At the r²SCAN level, ordered Zr$_{0.5}$Ti$_{2.5}$Mn$_{2}$ [No. 123] shows a L* value of 76, a CIELAB a* (+ red, − green) of 1, a yellowness (b*) of 0.00 and a C* of 1.
At the r2SCAN+rVV10 level, Gd6FeBi2 [P-62m] shows a bulk modulus of 58 GPa.
According to r²SCAN, IrPdBaO$_{6}$ [No. 149] has an absolute value of eQV_zz/h at the oxygen nucleus of 5.16 MHz and a frequency of the uppermost O NQR line of 1.41 MHz.
At the r²SCAN level, WSb$_{2}$S [No. 12] shows a N(E$_{F}$) of 0.15 per eV per atom.
At the r2SCAN and r2SCAN+rVV10 level, CuGaSnSe4 [I-4] (remark: signs depend on the cell's orientation) shows an electronic term of the EO tensor element r$_{41}$ of 4.80 pm/V, an electronic term of the EO tensor element r$_{63}$ of 4.94 pm/V, an electronic term of the EO tensor element r$_{51}$ of -1.20 pm/V and an electronic term of the EO tensor element r$_{13}$ of -1.23 pm/V.
According to r2SCAN+rVV10, the TiS$_{2}$/1L-InSe junction has an unrelaxed interfacial cleavage energy of 0.235 J/m2, a height of the monolayer above the substrate surface of 3.35 angstrom, a contact work function of 5.99 eV and a vacuum level shift on adding the 2D layer of -0.208 eV.
According to r2SCAN + spin-orbit coupling, BaSr2Sc2O6 [I4/mmm] has a spin-splitting energy ΔE (VB) of 0.00 meV, a valence-band spin-splitting coefficient α of 0.00 eV Å, a spin splitting of the conduction band of 0.00 meV and a spin-splitting coefficient α for conduction electrons of 0.00 eV Å.
According to HSE, NpCuO$_{4}$ [No. 14] has a calculated band-gap energy of 2.9 eV.
At the r2SCAN+U level, FeClO$_{2}$ [No. 13] shows an effective electron mass at 5° to the a direction of 1.1 m_e, a m$_{e}$* along b of 4.2 m_e and an effective mass of electrons at an angle of 5° to the normal of the ab plane of 12 m_e.
At the r²SCAN level, La3Cu9Zn2 [Immm] shows a PDOS(E$_{F}$) of lanthanum 5d orbitals per eV per atom of La of 0.86, a PDOS(E$_{F}$) of lanthanum 4f orbitals per eV per atom of La of 0.11, a PDOS(E$_{F}$) of copper 3d orbitals per eV per atom of Cu of 0.071 and a PDOS(E$_{F}$) of zinc 3d orbitals per eV per atom of Zn of 0.008.
According to r2SCAN+rVV10, a film of rhombohedral Sb$_{2}$Te$_{3}$(0001) on trigonal La$_{2}$O$_{3}$(01-11) has a work of separation per unit area of 0.37 J/m2, a minimum atom–atom distance between film and substrate of 3.12 angstrom and an interface dipole potential step ΔV of 0.25 eV.
At the DFT-LDA level, Ga$_{4}$V$_{2}$Zr (101) [No. 139] (film 8.0 angstroms in thickness) shows a calculated band-gap energy of 0.0 eV.